Simulation summary

r²SCAN+rVV10 with HSE06 band edges gives ML WS2 in contact with Au (100) (remark: this method failed a lab check: a barrier's change between two contacts, against spectra) an electron barrier height of 0.843 eV and a hole barrier height of 1.223 eV.
SOGGA predicts that Ba2 Bi1 Ca2 S1 Sb1 (space group I4mm, No. 107) has a me* of 0.14 m_e.
hybrid DFT (HSE06) gives CaTe2O5 (space group P21/c) a high-frequency dielectric constant ε∞ of 3.40, a RI of 1.84, a double refraction of 0.160, a below-gap reflectance of 0.088 and an electronic polarizability volume of 14.5 Å³ per formula unit.
DFT (r2SCAN) gives Ge2 O6 Ta1 (space group Pc, No. 7) a crystallographic density Dx of 5.40 g/cm3, a decomposition energy (negative if stable) of 881 meV/atom and an atomization energy per atom of 5.02 eV per atom.
r²SCAN+rVV10 gives CuAu-ordered In0.5Ga0.5Sb (space group P-4m2, No. 115) an rms thermal displacement of In atoms parallel to c at 298 K of 0.116 angstrom, an rms displacement of In perpendicular to c at 298 K of 0.120 angstrom, an rms thermal displacement of Ga atoms parallel to c at 298 K of 0.117 angstrom, an rms displacement of Ga perpendicular to c at 298 K of 0.115 angstrom, an rms thermal displacement of Sb atoms parallel to c at 298 K of 0.107 angstrom and an rms displacement of Sb perpendicular to c at 298 K of 0.108 angstrom.
r²SCAN+U predicts that Co1 Hf2 O5 (space group Cmcm, No. 63) has a largest atom-resolved magnetic moment of 2.57 μB, a μ_0M_s of 0.00 T and an energy gain of the FM state over the most stable alternative spin configuration of -8 meV per magnetic atom.
PET-OMAD-S (machine-learned potential) gives Au1 S2 Sc1 (space group R-3m, No. 166) (remark: without LO-TO splitting) an ω_max(Γ) of 417 cm-1.
DFT (r2SCAN) gives F6 Sn1 Zr1 (space group Fm-3m, No. 225) a strongest infrared line wavenumber of 400 cm-1, a highest infrared intensity among the vibrational modes of 3650 km/mol, a total integrated IR intensity of 4700 km/mol and a highest polar longitudinal optical phonon frequency of 582 cm-1.
hybrid DFT (HSE06) predicts that NbSiAs (space group P4/nmm) (-1% biaxial strain in the (110) plane) has a N(E) within ~0.2 eV of EF of 0.177 states/eV per atom, a strain-induced change in total energy of 4.373 meV/atom and a half-trace of the in-plane stress tensor (compression negative) of -4.539 GPa.
r²SCAN + spin-orbit coupling predicts that γ-nickel has an orbital moment per Ni atom (M ∥ a) of 0.044 μB.
DFT (LDA) predicts that LaCoC2 (space group Amm2) (remark: doubtful: it includes the strain energy of another functional's geometry) has an E_form of -0.31 eV per atom.
DFT (r2SCAN) predicts that Al1 Co2 Zn1 (space group P4/mmm, No. 123) has a maximum spin moment within an atomic sphere of 1.09 μB and an energy of the lowest competing magnetic order relative to the lowest altermagnetic order of -5.6 meV per magnetic atom.